amorphous Si50Zn26Al24 oxide was studied in r2SCAN with HSE06's shift (remark: a learned potential made the glass), where its theoretical band gap energy by the Tauc method equals 4.662 eV and its real part of the refractive index at 633 nm equals 1.622.